Computed values

We ran r2SCAN on the yttrium cobalt telluride Y4CoTe (Pnma) and found that its states at the Fermi level is 0.49 per eV per atom. When the dysprosium copper germanide DyCu2Ge2 (I4/mmm) is calculated with r2SCAN, the states at the Fermi level is 0.22 per eV per atom. When Mg6AuBi2 intermetallic (P-62m) is calculated with r2SCAN, the states at the Fermi level is 0.18 per eV per atom. When BaSr2AsN (P4/mmm) is calculated with r²SCAN+rVV10, the states at the Fermi level is 0.010 per eV per atom. When Ga8Al intermetallic (I4/mmm) is calculated with r2SCAN, the states at the Fermi level is 0.36 per eV per atom. We ran r2SCAN on Ag2Ga6Al intermetallic (R3) and found that its states at the Fermi level is 0.33 per eV per atom. When Fe5Co6Al intermetallic (Immm) is calculated with r2SCAN, the states at the Fermi level is 0.19 per eV per atom. When the magnesium palladium arsenide MgPd6As (P4/mmm) is calculated with r2SCAN, the states at the Fermi level is 0.66 per eV per atom. When Ca6Bi3O (Cmc21) is calculated with r²SCAN+rVV10, the states at the Fermi level is 0.31 per eV per atom. When Mg3NiIn (C2/m) is calculated with r2SCAN, the states at the Fermi level is 0.34 per eV per atom. When BaAg6P2 (P4/mmm) is calculated with r2SCAN, the states at the Fermi level is 0.24 per eV per atom. We ran r2SCAN on NiPd3Al4 intermetallic (P4/mmm) and found that its states at the Fermi level is 0.32 per eV per atom. We ran r2SCAN on Chevrel-phase SnMo6S8 and found that its states at the Fermi level is 0.70 per eV per atom. We ran r2SCAN on LaMgCoGa2 intermetallic (P4/mmm) and found that its states at the Fermi level is 0.16 per eV per atom. We ran r2SCAN on NiNb4S8 (P63/mmc) and found that its states at the Fermi level is 0.31 per eV per atom. We ran r2SCAN on Mn5Co intermetallic (C2/m) and found that its states at the Fermi level is 0.50 per eV per atom. We ran r2SCAN on Ca3Co4Ga2 intermetallic (C2/m) and found that its states at the Fermi level is 0.36 per eV per atom. When LaY2Au3 (P4/mmm) is calculated with r2SCAN, the states at the Fermi level is 0.64 per eV per atom. We ran r2SCAN on WNiP2 (P63/mmc) and found that its states at the Fermi level is 0.24 per eV per atom. When the magnesium iridium zinc phosphide Mg2Ir5ZnP2 (P4/mbm) is calculated with r2SCAN, the states at the Fermi level is 0.26 per eV per atom. When Au13Al5 (C2/m) is calculated with r2SCAN, the states at the Fermi level is 0.26 per eV per atom. When the strontium yttrium selenide SrY5Se6 (C2/m) is calculated with r²SCAN+rVV10, the states at the Fermi level is 0.44 per eV per atom. We ran r2SCAN on Ca2MgRh2 intermetallic (P4/mbm) and found that its states at the Fermi level is 0.31 per eV per atom. We ran r2SCAN on La2Mg3Cu2 intermetallic (C2/m) and found that its states at the Fermi level is 0.50 per eV per atom. We ran r2SCAN on SrCaPtAu (F-43m) and found that its states at the Fermi level is 0.53 per eV per atom. When NiZrTe2 (Cmce) is calculated with r²SCAN+rVV10, the states at the Fermi level is 0.21 per eV per atom. We ran r2SCAN on Hf2ZnIn intermetallic (I4/mmm) and found that its states at the Fermi level is 0.69 per eV per atom. We ran r2SCAN on LaMg2Ag2Sn2 intermetallic (R-3m) and found that its states at the Fermi level is 0.29 per eV per atom. We ran r2SCAN on the platinum boride Pt4B (R-3m) and found that its states at the Fermi level is 0.58 per eV per atom. We ran r2SCAN on CaNi12 intermetallic (I4/mmm) and found that its states at the Fermi level is 1.21 per eV per atom. When PuPdGa intermetallic (P63/mmc) is calculated with r2SCAN, the states at the Fermi level is 0.55 per eV per atom. We ran r2SCAN on the niobium nickel boride Nb3Ni20B6 (Fm-3m) and found that its states at the Fermi level is 0.67 per eV per atom.